{"formula": "ThB12H12", "sg": "Cc", "xc": "r2SCAN", "E_hull [meV atom⁻¹]": 16, "E_coh per atom [eV/atom]": 4.54, "density [g/cm^3]": 2.52, "heat of formation with spin-orbit effects included [eV/atom]": -0.205}
{"formula": "C8H6N2O2", "sg": "P-1", "xc": "r2SCAN+rVV10", "C11 [GPa]": 17.3, "C12 [GPa]": 9.6, "C13 [GPa]": 10.1, "C22 [GPa]": 43.4, "C23 [GPa]": 18.9, "C33 [GPa]": 30.8}
{"formula": "Hg4NiF10", "sg": "C2/m", "xc": "r2SCAN+U", "VB1–VB2 splitting in the spin channel of the VBM [eV]": 0.16}
{"formula": "Ca2PdGe2", "sg": "C2/m", "xc": "r2SCAN", "average imaginary part of the interband relative permittivity (800–2500 nm)": 17}
{"formula": "BiFeO3", "sg": "Pm", "xc": "r2SCAN+U", "E_hull [meV atom⁻¹]": 9, "density [g/cm^3]": 7.66, "heat of formation with spin-orbit effects included [eV/atom]": -1.435, "experiment": "BiFeO3 (rhombohedral R3c): density 8.33 g/cm³ (powder, X-ray density, XRD Rietveld)"}
{"formula": "Ag3Co(CN)6", "sg": "P-31m", "xc": "GW (G₀W₀@r2SCAN)", "calculated minimum direct band gap [eV]": 5.54, "Z_VBM": 0.77, "renormalisation factor Z at the conduction-band minimum": 0.76, "calculated band gap in the presence of spin-orbit coupling [eV]": 5.41, "calculated minimum direct band gap with spin-orbit coupling [eV]": 5.49}
{"formula": "normal spinel MgAl2O4", "xc": "r2SCAN", "elastic tensor component C33 [GPa]": 283, "elastic tensor component C44 [GPa]": 154, "elastic tensor component C66 [GPa]": 154, "experiment": "C44 156.5 GPa (spinel, single crystal, 300 K)"}
{"formula": "CuAlGeTe4", "sg": "I-4", "case": "holes", "xc": "HSE06 + spin-orbit coupling", "Seebeck coefficient α for a doping density of 1e+18/cm³ at 900 K [uV/K]": 177, "Seebeck coefficient α for a doping density of 1e+19/cm³ at 900 K [uV/K]": 397, "Seebeck coefficient α for a doping density of 1e+20/cm³ at 900 K [uV/K]": 239, "Seebeck coefficient α for a doping density of 1e+21/cm³ at 900 K [uV/K]": 103}
{"formula": "YTiP", "sg": "P4/nmm", "xc": "r2SCAN", "net magnetization [μ_B/atom]": 0.18}
{"formula": "MnIr (112) [P4/mmm] on a GdGaO3 (100) [Pnma] substrate", "xc": "r2SCAN+rVV10", "remark": "this method failed a lab check: work of separation", "work per unit area to separate the interface into two free surfaces [J/m²]": 2.16}
{"formula": "Rb2Sc2InTe6", "sg": "C2/m", "case": "XPS In 3d signal, reference: indium, in space group 139", "xc": "r2SCAN", "Fermi-referenced E_B [eV]": 443.72, "binding energy shift ΔE_B [eV]": -0.18, "initial-state core-level shift [eV]": -0.50, "core-hole screening contribution to the binding energy shift [eV]": 0.33}
{"formula": "HfI2Br2", "sg": "P2/c", "xc": "r2SCAN+rVV10", "Hf-site V_zz [×10²¹ V/m²]": -9.79, "electric field gradient asymmetry η at the hafnium nucleus": 0.56, "unsigned quadrupole coupling constant (QCC) of Hf [MHz]": 798, "highest nuclear quadrupole resonance frequency of hafnium [MHz]": 165, "I-site V_zz [×10²¹ V/m²]": -27.6, "electric field gradient asymmetry η at the iodine nucleus": 0.39}
{"formula": "TiTaRh", "sg": "Cmcm", "xc": "r2SCAN", "DOS(E_F) [per eV per atom]": 0.85}
{"formula": "WMoTe4", "sg": "P-6m2", "case": "at 300 K", "xc": "r2SCAN+rVV10", "median mean free path of heat-carrying phonons [nm]": 110, "median group velocity of heat-carrying phonons [km/s]": 2.1, "median relaxation time of heat-carrying phonons [ps]": 42}
{"formula": "RbBi(SeO4)2", "sg": "R-3", "xc": "r2SCAN shifted to the HSE06 gap + spin-orbit coupling", "photon energy at which the direct absorption coefficient reaches 1 μm⁻¹ [eV]": 4.44, "calculated absorption edge offset above E_g [eV]": 0.08, "photon energy at which the direct absorption coefficient reaches 10 μm⁻¹ [eV]": 4.55, "direct absorption coefficient at 589 nm [per μm]": 0.00, "ideal solar cell efficiency for a 0.5 μm thick absorber with direct absorption only [%]": 0.0}
{"formula": "La2Ni4SnAs3", "sg": "P-4m2", "xc": "r2SCAN", "unscreened Drude plasma frequency ħω_p [eV]": 3.68, "smallest eigenvalue of the unscreened plasma frequency tensor [eV]": 2.80, "lowest bulk plasmon energy [eV]": 15.18, "solar absorptance of an opaque sample [%]": 48, "daylight transmittance of a 10 nm film [%]": 32, "width of the energy range where the principal components of Re ε differ in sign [eV]": 0.00}
{"formula": "K2Tl2SeS3", "sg": "Fmm2", "xc": "PET-OMAD-S (machine-learned potential)", "formation energy from the elements [eV/atom]": -0.63}
{"formula": "Nb8Ge", "sg": "Fmmm", "xc": "r2SCAN", "energy below which phonons contribute half of the electrical resistivity at 77 K [meV]": 12}
{"formula": "LaMg8", "sg": "I4/mmm", "xc": "r2SCAN", "Re ε_r at 633 nm wavelength": -22, "imaginary dielectric function ε_2(633 nm)": 23}
{"formula": "hilgardite-type Pb2B5O9Br", "xc": "r2SCAN", "E_hull [meV atom⁻¹]": 0.0, "E_coh per atom [eV/atom]": 6.03, "density [g/cm^3]": 5.30, "heat of formation with spin-orbit effects included [eV/atom]": -2.250}
{"formula": "Sc2RuPd", "sg": "P4/mmm", "xc": "HSE06", "remark": "without LO-TO splitting", "highest-frequency Γ mode without LO–TO splitting [1/cm]": 332}
{"formula": "ScZr2Ir4Zn", "sg": "R-3m", "xc": "r2SCAN", "reflectivity (450 nm) [%]": 42, "reflectivity (550 nm) [%]": 43, "reflectivity (633 nm) [%]": 47, "reflectivity (650 nm) [%]": 47}
{"formula": "Ba3Ni2O5", "sg": "Cmce", "xc": "r2SCAN+U", "calculated energy gap [eV]": 1.18}
{"formula": "Bi3SbS6", "sg": "P21/m", "xc": "r2SCAN + spin-orbit coupling", "remark": "The undoped crystal's own electrons and holes change the coefficient by 10 μV/K or more up to 10¹⁹ per cm³ at 900 K, and the second set's often at heavier doping and lower temperature too. Those values, of which some even have their sign reversed, hang on the gap, and on giving electrons and holes the same relaxation time. r2SCAN usually makes a gap too narrow. HSE06 gives these bands a gap of 1.19 eV", "undoped electrical conductivity over relaxation time along the best-conducting direction at 600 K [×10¹⁸ per Ω m s]": 0.0025, "undoped electrical conductivity over relaxation time along the best-conducting direction at 900 K [×10¹⁸ per Ω m s]": 0.075, "second-largest eigenvalue of the σ/τ tensor at zero doping and 600 K [×10¹⁸ per Ω m s]": 0.0013, "second-largest eigenvalue of the σ/τ tensor at zero doping and 900 K [×10¹⁸ per Ω m s]": 0.035, "σ_3/τ (undoped, 600 K) [×10¹⁸ per Ω m s]": 0.00040, "σ_3/τ (undoped, 900 K) [×10¹⁸ per Ω m s]": 0.011}